Simulation summary

crystal, symmetry, functional, remark, result
TcZrBa2O6, "I4/mcm, tetragonal", DFT (r2SCAN), -, largest atomic moment 1.56 μB; magnetisation 0.00 T; lead of parallel spins over the best other order -269 meV per magnetic atom
FeBa3O5, "Cm, monoclinic", r2SCAN+U, the magnetic order is undecided, largest atomic moment 3.21 μB; magnetisation 0.29 T; lead of parallel spins over the best other order 1 meV per magnetic atom
PuPt2, Fd-3m, DFT (PBE), -, largest atomic moment 5.06 μB; magnetisation 1.06 T; size of the spin polarisation at Fermi level 85 %; lead of parallel spins over the best other order 27 meV per magnetic atom
Mn9O10, "P2, monoclinic", r2SCAN+U, -, largest atomic moment 4.01 μB; lead of parallel spins over the best other order -92 meV per magnetic atom
Fe2O4H, "Pmc2_1, orthorhombic", r2SCAN+rVV10, -, largest atomic moment 3.64 μB; magnetisation 0.18 T; size of the spin polarisation at Fermi level 74 %; lead of parallel spins over the best other order -207 meV per magnetic atom
NaMn3ZnAs3, R-3m, DFT (r2SCAN), the magnetic order is undecided, largest atomic moment 4.35 μB; magnetisation 0.00 T; size of the spin polarisation at Fermi level 4 %; lead of parallel spins over the best other order -265 meV per magnetic atom
GaNiNd2O6, "P-1, triclinic", r2SCAN+U, 4f moments left out, largest atomic moment 1.05 μB; magnetisation 0.10 T; lead of parallel spins over the best other order 8 meV per magnetic atom
Co2ZnSi, Fm-3m, DFT (r2SCAN), -, largest atomic moment 0.63 μB; magnetisation 0.00 T; size of the spin polarisation at Fermi level 0.0 %; lead of parallel spins over the best other order -30 meV per magnetic atom
AlGdGeH, "P3m1, trigonal", DFT (r2SCAN), -, largest atomic moment 6.94 μB; magnetisation 0.00 T; size of the spin polarisation at Fermi level 0.0 %; lead of parallel spins over the best other order -35 meV per magnetic atom
Fe4LuGd, "R-3m, rhombohedral", DFT (r2SCAN), -, largest atomic moment 7.58 μB; magnetisation 0.05 T; size of the spin polarisation at Fermi level 66 %; lead of parallel spins over the best other order -121 meV per magnetic atom
CsMnFeAs2, Cccm, DFT (r2SCAN), -, largest atomic moment 3.90 μB; magnetisation 0.00 T; lead of parallel spins over the best other order -410.5 meV per magnetic atom
Al2VB4, "R-3m, rhombohedral", DFT (r2SCAN), -, largest atomic moment 0.84 μB; magnetisation 0.00 T; size of the spin polarisation at Fermi level 0.0 %; lead of parallel spins over the best other order -40 meV per magnetic atom
Fe7Co4Si5, I-42m, DFT (r2SCAN), -, largest atomic moment 2.87 μB; magnetisation 1.10 T; size of the spin polarisation at Fermi level 62 %; lead of parallel spins over the best other order 104 meV per magnetic atom
Co2Ag3F7, "P1, triclinic", r2SCAN+U, -, largest atomic moment 2.61 μB; magnetisation 0.00 T; lead of parallel spins over the best other order -10 meV per magnetic atom
EuCsF3, "Pm-3m, cubic", DFT (PBE), -, largest atomic moment 6.67 μB; magnetisation 0.72 T; size of the spin polarisation at Fermi level 91 %; lead of parallel spins over the best other order 2 meV per magnetic atom
NiLiAsO4, "Imma, orthorhombic", DFT (r2SCAN), -, largest atomic moment 1.65 μB; magnetisation 0.00 T; lead of parallel spins over the best other order -17 meV per magnetic atom